Simulation summary

monoclinic yttrium pentaphosphide (YP5) in P2_1/m, #11, valence-band holes by HSE06 + spin-orbit coupling => Seebeck coefficient S at T = 300 K and doping concentration 1e+18 cm⁻³ 450 uV/K, Seebeck coefficient S at T = 300 K and doping concentration 1e+19 cm⁻³ 257 uV/K, Seebeck coefficient S at T = 300 K and doping concentration 1e+20 cm⁻³ 99 uV/K, Seebeck coefficient S at T = 300 K and doping concentration 1e+21 cm⁻³ 49 uV/K
trigonal Cd4SeTe5Zn2 in P3m1, #156, ε_biax = +3% in the (0001) plane by HSE06 => calculated bandgap energy 1.30 eV
hexagonal AgGaLa in P-6m2, #187 by r2SCAN => L* (CIELAB colour) 80, CIELAB red-green coordinate a* -3, CIELAB yellow-blue coordinate b* 5, C*ab 6
tetragonal Ga5Ni4Rh in P4/mmm, #123 by r2SCAN => EFG tensor eigenvalue Vzz for Rh 3.51 ×10²¹ V/m², (Vxx − Vyy)/Vzz at the Rh site 0.00
tetragonal Bi2BrO4Tm in P4/mmm, #123 by r2SCAN => effective mass of electrons 0.27 mₑ
triclinic CaCl8Co2K in P-1, #2 by HSE06 => maximum magnitude of the atomic-sphere moment μ(Co) 2.72 μ_B, maximum magnitude of the atomic-sphere moment μ(Cl) 0.22 μ_B
orthorhombic CoFeO5P in Pnma, #62, at 300 kelvin by r²SCAN+U => cutoff frequency for 50% of the phonon heat transport 65 1/cm, cutoff frequency for 90% of the phonon heat transport 217 1/cm
tetragonal B2Co4Mn2NiSi(210) in P4/mbm, #127 by r2SCAN => E_surf 2.55 J m-2